1. NaLaY6Zr2N10 in P-6m2: DFT (r2SCAN) shear modulus 83.1 GPa, Young's modulus 210 GPa
2. Cs2Th2Se5 in Cmce, no. 64: r²SCAN+rVV10 electrons per atom (filled shells, Cs 5p) 6.0, band centre from the valence band top (filled shells, Cs 5p) -8.33 eV, electrons per atom (filled shells, Th 6d) 2.3, electrons per atom (filled shells, Th 5f) 0.6, band centre from the valence band top (filled shells, Th 5f) -1.44 eV, electrons per atom (filled shells, Se 4p) 4.7